compound  symmetry  method  result
Na3Mn2CrS6  C2/m, #12  r2SCAN meta-GGA  average net Bader charge per Na atom 0.85 e; average net Bader charge per Mn atom 1.36 e; average net Bader charge per Cr atom 1.44 e; average net Bader charge per S atom -1.12 e
Zr2V2Rh  I4/mmm, #139  r2SCAN meta-GGA  average net Bader charge per Zr atom 1.13 e; average net Bader charge per V atom -0.27 e; average net Bader charge per Rh atom -1.72 e